Al$_{4}$As$_{3}$F$_{3}$ in No. 8 was studied in DFT-PBE, where its cell volume V (Z = 2) equals 372.9 Å³.
Na$_{6}$Si$_{2}$O$_{7}$ in No. 13 was studied in DFT-r2SCAN, where its cell volume V equals 387.4 Å³, its number of atoms in the cell equals 30 and its volume per atom equals 12.91 Å³.